DFT results

According to PET-OMat-S+D3(BJ) (machine-learned potential), orthorhombic CdMg3SeTe3 (Amm2) has a lowest optical phonon frequency at Γ (imaginary shown as negative) of 25.90 cm-1. At the HSE06 level, monoclinic LaGaSe2 (P21) (at p = 4 GPa) shows a lowest optical phonon frequency at Γ (imaginary shown as negative) of 38.53 cm-1. At the LDA level, rhombohedral BaCu2Al (R-3m) shows a lowest optical phonon frequency at Γ (imaginary shown as negative) of 62.74 cm-1. According to PBEsol, monoclinic Ag2CdSiSe3Te (Cm) ((100) in-plane biaxial strain of +1.5%) has a lowest optical phonon frequency at Γ (imaginary shown as negative) of 26.66 cm-1. At the HSE06 level, CoSb2-type iridium pernitride (ε_[010] = -2.4%, uniaxial) shows a lowest optical phonon frequency at Γ (imaginary shown as negative) of 186.5 cm-1. According to HSE06, tetragonal Rb2InH5 (I4mm) has a lowest optical phonon frequency at Γ (imaginary shown as negative) of -278.4 cm-1. According to r2SCAN, hexagonal diamond tin ((0001) in-plane biaxial strain of -1.5%) has a lowest optical phonon frequency at Γ (imaginary shown as negative) of 29.01 cm-1. At the HSE06 level, hcp aluminum (P63/mmc) (+3.6% shear deformation between [1-100] and [0001]) shows a lowest optical phonon frequency at Γ (imaginary shown as negative) of 137.9 cm-1.